Computed values

According to DFT (r2SCAN), Au1 N2 Re1 (P-6m2) has a net magnetic moment μ of 0.00 μB/atom.
At the r2SCAN+rVV10 level, Tl2Cu2MnTe4 (C2/m) shows a net magnetic moment μ of 0.42 μB/atom.